Simulation summary

| formula | symmetry | method | remark | result |
|---|---|---|---|---|
| Co3Ag | Imm2 | MACE-MPA-0 (machine-learned potential) | - | unit cell volume (16 atoms) 205.1 Å³; volume per atom 12.82 Å³ |
| Rb2MgGeS4 | I-42m | PBEsol+D3 | - | volume of the conventional unit cell (16 atoms) 390.5 Å³ |
| ordered Si0.5Ge0.5 | Pmma | PBE | - | cell volume V (4 atoms) 88.31 Å³ |
| KCuThS3 | Cmcm | r2SCAN | - | conventional cell volume 602.9 Å³; number of atoms in the cell 24 |
| TiMoCo6 | P4/mmm | EAM (force field) | - | conventional cell volume 99.77 Å³; number of formula units Z 1 |
| Sr4AuGa | P4/mmm | HSE06 | - | volume of the unit cell 225.7 Å³; number of atoms in the cell 6 |
| BaHfSe2 | R3m | PBEsol | - | unit cell volume (hexagonal axes) 405.7 Å³; number of formula units Z 3 |
| Mg6PdGa2 | P-62m | r2SCAN | - | cell volume 171.6 Å³; number of formula units Z 1 |
| ZrMo2O5 | P-1 | r2SCAN | - | volume of the unit cell (Z = 8) 745.0 Å³ |
| Na2MnTi2Se6 | C2/m | r2SCAN | - | conventional cell volume 507.8 Å³; number of atoms in the cell 22 |
| La6XeO12 | R-3 | r2SCAN+rVV10 | - | unit-cell volume (hexagonal axes) 933.7 Å³; number of formula units Z 3 |
| Mg6Zn4In3Te14 | P-3m1 | rev-vdW-DF2 | - | unit-cell volume 854.0 Å³; number of formula units Z 1; volume per atom 31.63 Å³ |
| CuPt-ordered In0.5Ga0.5Sb | R3m | PBEsol | - | conventional cell volume (hexagonal axes) 379.2 Å³; number of atoms in the cell 12 |
| Fe6IrAl | R-3m | r2SCAN | - | cell volume (hexagonal axes) 299.3 Å³; number of atoms in the cell 24; volume per atom 12.47 Å³ |
| Sr2TiRuO6 | P4/mmm | PBE | - | unit cell volume 122.6 Å³; number of formula units Z 1; volume per atom 12.26 Å³ |
| NaSrZn2F8 | I-4 | r2SCAN | - | unit cell volume 325.7 Å³; number of formula units Z 2 |
| Sr3Sc2Cr2As2O5 | I4/mmm | PBEsol | - | unit cell volume (28 atoms) 444.9 Å³ |
| HfPt2S6 | C2/m | rVV10 | - | unit-cell volume (18 atoms) 380.1 Å³ |
| LaPuO2I2 | P4mm | r2SCAN+rVV10 | - | unit cell volume 153.3 Å³; number of formula units Z 1; volume per atom 25.55 Å³ |
| ordered Ba0.25Sr0.75O2 | Imm2 | r2SCAN | - | volume of the conventional unit cell (24 atoms) 440.7 Å³; volume per atom 18.36 Å³ |
| Rb2NiF6 | Fm-3m | r2SCAN | - | cell volume 594.0 Å³; number of atoms in the cell 36 |
| Mn5Ge3 | I4/mcm | r2SCAN | - | volume of the conventional unit cell (32 atoms) 472.3 Å³ |
| SnGe2Sb3 | C2/m | optB86b-vdW | - | cell volume (24 atoms) 717.6 Å³; volume per atom 29.90 Å³ |
| SrAl2PbO6 | P4/mmm | PBE | - | volume of the unit cell (10 atoms) 112.5 Å³ |
| RbAuO2 | Cmcm | r2SCAN | - | cell volume V (Z = 4) 346.6 Å³ |
| Lu7Y2Cu6 | I4/mmm | r2SCAN | - | conventional cell volume (30 atoms) 645.3 Å³ |
| Ga2Al2N3As | P3m1 | r2SCAN | - | cell volume V 106.0 Å³; number of atoms in the cell 8 |
| δ′-NbN | P6_3/mmc | optB88-vdW | doubtful: the pseudopotential, basis or grid may have caused an error | unit cell volume (4 atoms) 43.87 Å³ |
| ScAl2 | P63/mmc | r2SCAN+rVV10 | - | unit cell volume (Z = 4) 214.7 Å³ |
| BaSrBi2NiTe2O12 | R3 | SevenNet-l3i5 (machine-learned potential) | - | volume of the unit cell (hexagonal axes) 782.9 Å³; number of atoms in the cell 57 |
| Li5V3O8 | C2 | r2SCAN+U | - | volume of the conventional unit cell (32 atoms) 273.9 Å³ |
| RbKNaAuF6 | F-43m | LDA | - | cell volume V (40 atoms) 601.3 Å³; volume per atom 15.03 Å³ |